compound  symmetry  system  method  frequency ω at which the normalized cumulative κL of 100 nm grains reaches 50% [cm-1]  frequency ω at which the normalized cumulative κL of 100 nm grains reaches 90% [cm-1]
Sr3FeN3  P63/m  at 300 K  DFT (r2SCAN)  68  135
BeGeSb2  I-42d  at 600 K  r2SCAN+rVV10  60  112